* Mg6IrZn (space group I4/mmm, tetragonal), Cu_Zn defect, 1 in every 9 substituted: HSE06 substitution energy E_sub -0.21 eV
* RbHo2Cu3S5 (space group Cmcm, orthorhombic): r²SCAN second-order elastic constant C11 137 GPa, second-order elastic constant C12 47.1 GPa, second-order elastic constant C13 15.2 GPa, second-order elastic constant C22 107 GPa, second-order elastic constant C23 29.8 GPa, second-order elastic constant C33 117 GPa
* BeGeP2 (space group I-42d, tetragonal): r²SCAN (remark: signs depend on the cell's orientation) SHG coefficient d14 30.1 pm/V
* CaCu3O4 (space group Pm-3n, cubic), (110) facet, top layer half a layer of CuO2, then Cu: r²SCAN vacuum work function 5.63 eV
* AgSb2TeS3 (space group R-3m): r2SCAN+rVV10 shear elastic modulus 13.0 GPa, E 36.2 GPa, Poisson's ratio ν 0.39, theoretical density 5.32 g/cm^3, B 55.8 GPa, universal anisotropy index (5G_V/G_R + K_V/K_R − 6) 1.1
* LaAsO3 (space group P21/m, monoclinic): r2SCAN shifted to the HSE06 gap long-wavelength refractive index 2.09, high-frequency relative permittivity 4.38, n at 589 nm 2.15, long-wavelength birefringence 0.049, double refraction for 589 nm light 0.054, Abbe number (ν_d) 29
* Ge3Si (space group P21/m, monoclinic), +2% equibiaxial strain in (001), other strain components zero: HSE06 calculated E_g (direct) 0.410 eV
* YHf2Ga2 (space group P4/mbm, tetragonal): r²SCAN heat of formation -0.42 eV atom⁻¹
* ScTiN2 (space group R-3m, rhombohedral): r2SCAN+rVV10 volume per atom 10.2 Å³/atom
* CaAl2Si2-type BaMg2As2 (space group P-3m1), interstitial Mg: HSE06 (remark: further charges may be stable) transition level ε(2+/+) measured from the VBM 1.57 eV, transition level ε(2+/+) measured down from the CBM 0.10 eV, transition level ε(+/0) measured from the VBM 1.64 eV, donor ionization energy (+/0) 0.03 eV
* NaPSe4 (space group Ama2, orthorhombic): r2SCAN+rVV10 shifted to the HSE06 gap threshold energy for direct absorption of 10 per micrometer 0.86 eV, η_max of an ideal 0.5 μm thick solar cell (direct transitions only) 24.6 %
* Ag2InGaS4 (space group I-4): r2SCAN+rVV10 theoretical density 4.83 g/cm^3, energy above the convex hull of competing phases 0 meV per atom, E_coh per atom 3.61 eV atom⁻¹
* HfTi2V (space group P4/mmm, tetragonal): r²SCAN slowest spin-wave velocity v_sw 27 km/s
* MnSb2S4 (space group C2/m, monoclinic): r2SCAN+rVV10 S 3p-band center vs. VBM (occupied states) -3.31 eV
* lanthanum orthotellurate (space group P212121, orthorhombic): r²SCAN energy above hull (E_hull) 0.0 meV per atom, E_coh per atom 5.76 eV atom⁻¹, theoretical density 6.11 g/cm^3, formation energy with SOC -2.734 eV atom⁻¹
* Li4UO5 (space group I4/m, tetragonal): r²SCAN (remark: without LO-TO splitting) top zone-centre optical mode 717 1/cm